Simulation summary

Nb<sub>2</sub>ReAu<sub>2</sub> (space group #139)
functional: GGA-PBEsol
heat of formation: -0.15 eV/atom

LiCuS (space group #70)
functional: HSE06 hybrid DFT
heat of formation: -0.89 eV/atom

MnCo3N (space group P4/mmm)
functional: r2SCAN meta-GGA
heat of formation: -0.06 eV/atom

BiMg<sub>2</sub>O<sub>2</sub>(PO<sub>4</sub>) (space group #63)
functional: HSE06 hybrid DFT
heat of formation: -2.36 eV/atom

Sr2ScRuO6 (space group C2/m)
functional: r2SCAN meta-GGA
heat of formation: -2.77 eV/atom

InTiTaO<sub>6</sub> (space group #7)
functional: HSE06 hybrid DFT
heat of formation: -2.68 eV/atom

rhombohedral CaSnN2 (space group R-3m)
functional: PET-MAD-S 1.6 (machine-learned potential)
heat of formation: -0.04 eV/atom

GdIr<sub>2</sub>B<sub>2</sub> (space group #139)
functional: r2SCAN meta-GGA
heat of formation: -0.75 eV/atom

RbLaEuF<sub>6</sub> (space group #174)
functional: r2SCAN meta-GGA
heat of formation: -4.03 eV/atom

CoRu<sub>2</sub>O<sub>4</sub> (space group #227)
functional: r2SCAN+U
heat of formation: -1.08 eV/atom

InAl<sub>4</sub>P<sub>5</sub> (space group #82)
functional: r2SCAN meta-GGA
heat of formation: -0.67 eV/atom

Ti<sub>3</sub>Co<sub>5</sub>B<sub>2</sub> (space group #127)
functional: r2SCAN meta-GGA
heat of formation: -0.48 eV/atom